According to r2SCAN+D4, As2PoTe2 (R-3m) has a conventional cell volume (hexagonal axes, 15 atoms) of 438.2 Å³.

According to DFT (PBEsol), Ag2CdS2Se2Si (Fmm2) has a conventional cell volume of 741.8 Å³ and a number of formula units Z of 4.

At the DFT (r2SCAN) level, Ga2HfPd (Cmcm) shows a conventional cell volume of 263.0 Å³ and a number of atoms in the cell of 16.

At the hybrid DFT (HSE06) level, CuSiY (P4/nmm) shows a conventional cell volume of 111.1 Å³, a number of formula units Z of 2 and a volume per atom of 18.51 Å³.

At the PET-MAD-S 1.6 (machine-learned potential) level, CaHf2O6Pb (P4/mmm) shows a conventional cell volume of 138.2 Å³ and a number of formula units Z of 1.

At the DFT (r2SCAN) level, MgRuB (Fddd) shows a conventional cell volume (Z = 16) of 625.9 Å³ and a volume per atom of 13.04 Å³.

At the r2SCAN+rVV10 level, GaNi2Sn (P21) shows a conventional cell volume of 111.4 Å³, a number of formula units Z of 2 and a volume per atom of 13.93 Å³.

According to MACE-MPA-0 (machine-learned potential), ordered Ge0.25Sn0.75 (I-42d) has a conventional cell volume of 513.5 Å³ and a number of atoms in the cell of 16.

According to r2SCAN+D3(BJ), C3HfNbTa (Imm2) has a conventional cell volume of 137.4 Å³, a number of atoms in the cell of 12 and a volume per atom of 11.45 Å³.

According to RPBE, Br2PPb2Rb (P-6m2) has a conventional cell volume (6 atoms) of 213.2 Å³.

According to DFT-LDA, HgIn2Te4 (Fmm2) has a conventional cell volume (Z = 4) of 941.7 Å³.

According to DFT-LDA, Sn2PbSi (P-6m2) has a conventional cell volume (8 atoms) of 240.9 Å³.

At the r2SCAN+rVV10 level, MgHgCl3 (Immm) shows a conventional cell volume of 517.4 Å³ and a number of atoms in the cell of 20.

At the DFT (PBEsol) level, GeRu2Si (P21) shows a conventional cell volume of 108.0 Å³, a number of formula units Z of 2 and a volume per atom of 13.49 Å³.

According to hybrid DFT (HSE06), GaIrO4 (Cmmm) has a conventional cell volume of 123.7 Å³ and a number of formula units Z of 2.

At the DFT (PBEsol) level, FeMgO2 (R-3m) shows a conventional cell volume (hexagonal axes, 12 atoms) of 112.8 Å³.

According to DFT (r2SCAN), P2ScSm (R-3m) has a conventional cell volume (hexagonal axes, Z = 3) of 262.7 Å³.

According to DFT (PBE), NbO6Sr2Ti (P4/mmm) has a conventional cell volume of 128.3 Å³ and a number of atoms in the cell of 10.

At the DFT (PBEsol) level, IrB (Pnma) shows a conventional cell volume of 88.86 Å³ and a number of formula units Z of 4.

At the DFT (PBEsol) level, Ru (Fm-3m) shows a conventional cell volume of 53.50 Å³ and a number of atoms in the cell of 4.

According to hybrid DFT (HSE06), Al16CuLi15O32 (P3m1) has a conventional cell volume of 526.7 Å³ and a number of formula units Z of 1.

According to DFT (r2SCAN), BaO7W2 (C2/c) has a conventional cell volume (Z = 4) of 579.2 Å³ and a volume per atom of 14.48 Å³.

According to DFT (PBEsol), LaRuSi (P4/nmm) has a conventional cell volume (Z = 2) of 124.6 Å³ and a volume per atom of 20.76 Å³.

At the HSEsol level, In16PbS16Se7 (Cm) shows a conventional cell volume of 2427 Å³ and a number of formula units Z of 2.